| Formula | Space group | Theory | Result | experimental value |
|---|---|---|---|---|
| Mn6Ga2CN | #225 | r2SCAN meta-GGA | normalized volume derivative of the magnetic moment, (V/M)(dM/dV) 0.82; B 122 GPa | - |
| Ni(111)/polar orthorhombic hafnia-type ZrO2(100) | - | r2SCAN+rVV10 with HSE06 band edges | electron injection barrier 1.56 eV | Ni on ZrO2: Schottky barrier for electrons 3.2 eV (ALD film on (100) Si, internal photoemission) |